* NaNiRhCl6 (P-31c): r²SCAN+U effective mass of electrons 13.00 m0
* CdZn7Te8 (P3m1, no. 156): r²SCAN+D3(BJ) effective mass of electrons 0.12 m0